First-principles data

formula  space group  functional  result
HfCu2Zn  Fm-3m  r²SCAN  shear modulus of elasticity 51.1 GPa; Young's modulus 137 GPa; Poisson's ratio 0.34; density 10.8 g/cm³; bulk modulus 145 GPa; universal anisotropy factor AU 1.6
tetragonal Fe2 Mg1 Ti4  I4/mmm  r²SCAN  shear modulus of elasticity 49 GPa; Young's modulus 126 GPa